Calculated properties

r2SCAN+rVV10 predicts that trigonal CaSrN (No. 156) (remark: metallic, and in good metals electrons carry most of the heat) has a bulk over shear modulus of 2.70, a longitudinal sound speed of 4.03 km/s, a transverse sound speed of 2.00 km/s, a mean sound speed of 2.25 km/s, a Debye temperature of 225 K and a minimum lattice thermal conductivity of 0.50 W/(m K).
r2SCAN+rVV10 predicts that triclinic C₁₈H₁₇Cl₂NO₅ (No. 1) has a bulk over shear modulus of 2.16, a longitudinal sound speed of 3.50 km/s, a transverse sound speed of 1.87 km/s, a mean sound speed of 2.09 km/s, a Debye temperature of 289 K and a minimum lattice thermal conductivity of 0.87 W/(m K).